Formula	Symmetry	Method	Remark	Result
Sc$_{2}$WBiO$_{8}$	Cmmm	MACE-MPA-0 (machine-learned potential)	-	cell volume (Z = 2) 314.7 Å³; volume per atom 13.11 Å³
AgZn$_{2}$GaO$_{4}$	I$\bar{4}$2m	SevenNet-0 (machine-learned potential)	-	cell volume 211.3 Å³; number of formula units Z 2; volume per atom 13.21 Å³
La4Ga2O	I4/mmm	DFT (r2SCAN)	-	cell volume (14 atoms) 389.4 Å³
TiSiSe$_{4}$	P2	LDA+U	doubtful: it relaxed to a cell whose proportions differ from the given one's by over 8%	cell volume (Z = 3) 613.9 Å³; volume per atom 34.11 Å³
TaNb3P4	Imm2	revPBE	-	cell volume 259.2 Å³; number of atoms in the cell 16
LiCl	P63mc	PET-MAD-S 1.6 (machine-learned potential)	-	cell volume 82.00 Å³; number of atoms in the cell 4; volume per atom 20.50 Å³
Mg$_{2}$ZrPd$_{2}$	Cmmm	DFT (r2SCAN)	-	cell volume 190.2 Å³; number of atoms in the cell 10
BaPbPBr	Pmm2	DFT (PBEsol)	-	cell volume 171.0 Å³; number of atoms in the cell 4
ZnVO$_{3}$	R$\bar{3}$	DFT (r2SCAN)	-	cell volume (hexagonal axes) 604.1 Å³; number of formula units Z 12
Ni2GaGe	P63/mmc	DFT (PBEsol)	-	cell volume 102.1 Å³; number of formula units Z 2
MoN12	R-3	DFT (r2SCAN)	-	cell volume (hexagonal axes) 694.2 Å³; number of formula units Z 3
Rb$_{2}$Li$_{4}$Br$_{5}$Cl	C2	PET-OMAD-S+D3(BJ) (machine-learned potential)	-	cell volume (24 atoms) 586.7 Å³
Hg4MgSeTe4	R3m	r2SCAN+D3(BJ)-ATM	-	cell volume (hexagonal axes, 30 atoms) 1004 Å³
IrTeBr	P42/mmc	r2SCAN+rVV10	-	cell volume (Z = 4) 319.4 Å³
Ga$_{8}$Se$_{5}$S$_{3}$	P3m1	PBE+D3(BJ)	-	cell volume 373.2 Å³; number of formula units Z 1
Rb$_{3}$Cd$_{2}$As$_{2}$F$_{13}$	C2/m	DFT (r2SCAN)	-	cell volume (40 atoms) 674.4 Å³